{"formula": "KBiTe2", "sg": "R-3m", "xc": "r2SCAN+rVV10", "total spin moment [μB per formula unit]": 0.00}
{"formula": "tetragonal MnFe2Co3", "sg": "P4/mmm", "xc": "OFR2", "total spin moment [μB per formula unit]": 13.85}
{"formula": "rhombohedral RuAlO3", "sg": "R-3", "xc": "r2SCAN-L", "remark": "another spin order may be lower", "total spin moment [μB per formula unit]": 1.0}
{"formula": "rhombohedral Ta3WSeS7", "sg": "R3m", "xc": "r2SCAN+rVV10", "total spin moment [μB per formula unit]": 1.93}
{"formula": "orthorhombic Sc6NbAl5", "sg": "Immm", "xc": "r2SCAN meta-GGA", "total spin moment [μB per formula unit]": 0.00}
{"formula": "tetragonal Hf3Fe6H8", "sg": "I41/a", "xc": "r2SCAN meta-GGA", "total spin moment [μB per formula unit]": 16.78}
{"formula": "tetragonal TiNbMn4Sb2", "sg": "P4/mmm", "xc": "r2SCAN meta-GGA", "total spin moment [μB per formula unit]": 11.00}
{"formula": "orthorhombic NaHg2O2I", "sg": "Cccm", "xc": "r2SCAN+rVV10", "total spin moment [μB per formula unit]": 0.00}
{"formula": "tetragonal Gd2O3 (gadolinia)", "sg": "P-4m2", "xc": "DFT (PBEsol)", "remark": "another spin order may be lower", "total spin moment [μB per formula unit]": 14.0}
{"formula": "Fe2Co3NiPd2", "sg": "P-1", "xc": "HISS", "remark": "another spin order may be lower", "total spin moment [μB per formula unit]": 13.62}
{"formula": "trigonal Ti3Ni2Au", "sg": "P-3m1", "xc": "r2SCAN meta-GGA", "total spin moment [μB per formula unit]": 0.00}
{"formula": "orthorhombic Ti3Mn", "sg": "Cmcm", "xc": "r2SCAN meta-GGA", "total spin moment [μB per formula unit]": 1.18}
{"formula": "cubic Sc2OsRh", "sg": "Fm-3m", "xc": "r2SCAN meta-GGA", "total spin moment [μB per formula unit]": 0.00}
{"formula": "tetragonal MgMnTe2", "sg": "P-4m2", "xc": "HSE06 hybrid DFT", "remark": "not the ground state", "total spin moment [μB per formula unit]": 5.0}
{"formula": "orthorhombic MgGeP2 (magnesium germanium phosphide)", "sg": "Pna21", "xc": "r2SCAN meta-GGA", "total spin moment [μB per formula unit]": 0.00}
{"formula": "LuAuO2", "sg": "P63/mmc", "xc": "r2SCAN meta-GGA", "total spin moment [μB per formula unit]": 0.00}